[r2SCAN + spin-orbit coupling] Mn2FePd5 in I4/mmm: Mn orbital moment for magnetization along the c axis = 0.006 Bohr magnetons, Fe orbital moment for magnetization along the c axis = 0.054 Bohr magnetons, mL(Mn) with spins along the a direction = 0.004 Bohr magnetons, mL(Fe) with spins along the a direction = 0.065 Bohr magnetons
[r2SCAN with HSE06 band edges] RbSn2(PO4)3 in R-3, O vacancy, 18f position, fractional coordinates 0.03, 0.83, 0.1, synthesis conditions most favouring the defect: defect formation energy at the valence band maximum (q = +2) = -4.36 eV, defect formation energy at the valence band maximum (q = +1) = -0.88 eV, defect formation energy at the valence band maximum (q = 0) = 1.46 eV, defect formation energy at the valence band maximum (q = -1) = 6.58 eV, defect formation energy at the valence band maximum (q = -2) = 11.77 eV
[PBEsol] ZnHg2SSe2 in P3m1: near-Fermi-level density of states (DOS, window half-width ≈ 0.2 eV) = 0.439 states/eV per atom
[r2SCAN+U] sarcopside-type nickel phosphate in P21/c: average Bader volume of Ni = 9.2 Å³, average Bader volume of P = 2.8 Å³, average Bader volume of O = 13.2 Å³
[r²SCAN] SrAlSi5O2N7 in P1: largest component of the Pockels tensor = 4.66 pm/V, maximum electro-optic figure of merit n³r = 31.3 pm/V, max. EO figure of merit n³r/εr (εr parallel to the field) = 2.21 pm/V
[PBEsol] CdZn7O8 in P3m1: mean atomic volume = 12.3 Å^3/atom
[r²SCAN] CaAg3 in R-3m: ρλ figure of merit along the worst transport axis = 17.8 ×10⁻¹⁶ Ω m²
[r2SCAN+U+rVV10] Hg2MnCl6 in C2/m: distance to the convex hull = 26 meV atom⁻¹, density = 5.01 g cm⁻³, formation enthalpy with spin-orbit coupling = -1.024 eV/atom
[r²SCAN] cesium pyrosulfate in C2/c: electron effective mass at 2° from [101] = 0.43 m_e, me*[010] = 0.58 m_e, electron effective mass at 27° from [10−1] = 0.62 m_e
[r²SCAN] Mg4NiPd3 in R-3m: average Bader volume of Mg = 5.5 Å³, average Bader volume of Ni = 21.5 Å³, average Bader volume of Pd = 26.1 Å³
[r²SCAN] La8GaAl7O24 in Pm-3m (remark: has imaginary modes; without LO-TO splitting): highest Γ-point phonon frequency = 797 cm^-1
[r²SCAN] SnGe7 in P-43m: reflectivity for light of wavelength 450 nm = 44 %, reflectivity for light of wavelength 550 nm = 43 %, reflectivity for light of wavelength 633 nm = 44 %, reflectivity for light of wavelength 650 nm = 45 %
[r2SCAN+rVV10 and r2SCAN] ZnSnSbP in Cc: elastic constant C44 = 45.3 GPa, elastic constant C55 = 45.4 GPa, elastic constant C66 = 23.2 GPa, elastic constant C15 = 0.1 GPa, elastic constant C25 = 0.1 GPa, elastic constant C35 = 0.0 GPa
[r²SCAN] D019 yttrium trialuminide: phonon-limited basal-plane resistivity at 300 K = 23.20 uOhm cm, phonon-induced electrical resistivity in the c direction at 300 K = 9.523 uOhm cm, electron-phonon mass enhancement parameter λ = 0.268, electron mean free path λ (300 K) = 12.29 nm
[vdW-DF2] Fe3Al2Si3O12 in Ia-3d (remark: in its own antiferromagnetic order): net spin moment = 0.00 μ_B/atom
[r²SCAN] Zr2CSe MAX phase: elastic constant C11 = 285 GPa, elastic constant C12 = 85.2 GPa, elastic constant C13 = 96.1 GPa, elastic constant C33 = 308 GPa, elastic constant C44 = 128 GPa
[r²SCAN] CaPdP2O7 in Imma, at T = 300 K: median mean free path Λ of thermal energy carriers = 15 nm, median vg of heat-carrying phonons = 2.6 km/s, median lifetime of heat-carrying phonons = 5.7 ps
[r²SCAN] La4InSnO in Cmcm, 119Sn Mössbauer spectrum: Sn isomer shift δ (vs. CaSnO3 or SnO2) = 1.83 mm/s, quadrupole splitting (QS) at the Sn site = 0.45 mm/s, electric field gradient Vzz at Sn = 4.73 ×10²¹ V/m², (Vxx − Vyy)/Vzz at the Sn site = 0.98
[r2SCAN+rVV10] FrLi2Te2 in P4/nmm: heat of formation = -1.06 eV/atom
[HSE06 + spin-orbit coupling] Ba4Ta2WO12 in R3m, electrons: Seebeck coefficient at 300 K and a carrier concentration of 1e+18 cm⁻³ = -557 uV/K, Seebeck coefficient at 300 K and a carrier concentration of 1e+19 cm⁻³ = -359 uV/K, Seebeck coefficient at 300 K and a carrier concentration of 1e+20 cm⁻³ = -168 uV/K, Seebeck coefficient at 300 K and a carrier concentration of 1e+21 cm⁻³ = -48 uV/K
[r2SCAN with HSE06 band edges] Zn2SnSiN4 in Pmn21, Sn-site Sb, Δμ from equilibrium with the host's decomposition products (remark: further charges may be stable): defect formation energy with EF halfway between the VBM and CBM = 0.92 eV
[r²SCAN] SrIr2Ga2B in P4/mmm: calculated E_gap with SO coupling = 0.00 eV
[r²SCAN] Gd2Nb3Ge4 in Pnma: N_5d(EF) of Gd in states/(eV·Gd atom) = 0.24, N_4f(EF) of Gd in states/(eV·Gd atom) = 0.027, N_4d(EF) of Nb in states/(eV·Nb atom) = 0.66, N_4s(EF) of Ge in states/(eV·Ge atom) = 0.005, N_4p(EF) of Ge in states/(eV·Ge atom) = 0.098
[r²SCAN] Cu2HfTe3 in C2/m: distance to the convex hull = 0.0 meV atom⁻¹, cohesive energy per atom = 4.05 eV/atom, density = 7.60 g cm⁻³, formation enthalpy with spin-orbit coupling = -0.549 eV/atom
[r2SCAN with HSE06's shift] amorphous silicon barium oxide (Ba/(Si+Ba) = 0.2) (remark: a learned potential made the glass): calculated Tauc gap energy ET = 6.370 eV, refractive index n at λ = 633 nm = 1.545
[HSE06] Fe2KSe2 in I4/mmm: calculated VBM–CBM gap = 0.00 eV
[r²SCAN] Hf2Co12P7 in P-6: magnetic polarization J = 0.35 T, spin polarization at the Fermi level = 37 %
[r²SCAN] Co2ZnGa2 in P4/mbm: plasma frequency = 3.63 eV, RMS Fermi velocity = 5.40 ×10⁵ m/s, product of resistivity and mean free path = 23.9 ×10⁻¹⁶ Ω m², smallest intraband plasma frequency = 3.40 eV, maximum plasma frequency = 4.07 eV, resistivity scaling figure of merit ρλ for the best axis = 18.8 ×10⁻¹⁶ Ω m²
[PET-OMat-S (machine-learned potential)] WMo2Pt2 in I4mm: elastic tensor component C44 = 90.77 GPa, ν_VRH = 0.353, polycrystalline P-wave velocity = 4.799 km/s, S-wave velocity of the polycrystalline material = 2.287 km/s, Debye temperature from elastic constants = 305.2 K
[BEEF-vdW] Pt2TeSSe2 in C2/m (remark: doubtful: it relaxed to a cell whose proportions differ from the given one's by over 8%): calculated VBM–CBM gap = 0.32 eV
[r2SCAN+U] Li6NiCo(CO3)2(PO4)2 in Pm: largest sphere-integrated spin magnetic moment = 2.59 Bohr magnetons
[HSE06 + spin-orbit coupling] MgCd3O4 in P-43m, electron transport: Seebeck coefficient at 600 K and a carrier concentration of 1e+18 cm⁻³ = -403 uV/K, Seebeck coefficient at 600 K and a carrier concentration of 1e+19 cm⁻³ = -213 uV/K, Seebeck coefficient at 600 K and a carrier concentration of 1e+20 cm⁻³ = -72 uV/K